## KAgCr2O7 (#62)
r2SCAN shifted to the HSE06 gap results
calculated onset above band gap: 0.00 eV
onset of direct absorption at 10 per μm: 2.52 eV
direct absorption at 589 nm: 0.00 per μm
efficiency of an ideal solar cell 0.5 μm thick by direct absorption: 12.6 %

## zirconium disulfide (ZrS2) (#186)
DFT-r2SCAN results
calculated smallest direct gap: 1.850 eV